Simulation summary

| crystal | symmetry | system | theory | surface energy σ [J/m²] |
|---|---|---|---|---|
| Na2CuV2O4F6·2H2O | P21/c | (001) surface, ending in H over H and O | r2SCAN | 0.3 |